Calculated properties

Gd₂Te₄O₁₁ (C2/c, no. 15) was studied in DFT-r2SCAN, where its B/G equals 1.51, its longitudinal sound velocity v_L equals 4.11 km s⁻¹, its transverse sound velocity equals 2.44 km s⁻¹, its mean sound velocity v_m equals 2.70 km s⁻¹, its θ_D equals 327 K and its minimal lattice thermal conductivity (k_min) equals 0.83 W/(m·K).
Y2CoGa (Amm2) was studied in DFT-r2SCAN (remark: metallic, and in good metals electrons carry most of the heat), where its B/G equals 2.90, its longitudinal sound velocity v_L equals 4.00 km s⁻¹, its transverse sound velocity equals 1.95 km s⁻¹, its mean sound velocity v_m equals 2.19 km s⁻¹, its θ_D equals 231 K and its minimal lattice thermal conductivity (k_min) equals 0.55 W/(m·K).
Ni₅PtZn₂ (Cmmm, no. 65) was studied in DFT-r2SCAN (remark: metallic, and in good metals electrons carry most of the heat), where its B/G equals 2.65, its longitudinal sound velocity v_L equals 5.20 km s⁻¹, its transverse sound velocity equals 2.60 km s⁻¹, its mean sound velocity v_m equals 2.92 km s⁻¹, its θ_D equals 382 K and its minimal lattice thermal conductivity (k_min) equals 1.1 W/(m·K).
Within r2SCAN+rVV10, MgGeS3 (P21/c) is found to have a B/G of 1.57, a longitudinal sound velocity v_L of 3.68 km s⁻¹, a transverse sound velocity of 2.16 km s⁻¹, a mean sound velocity v_m of 2.39 km s⁻¹, a θ_D of 246 K and a minimal lattice thermal conductivity (k_min) of 0.53 W/(m·K).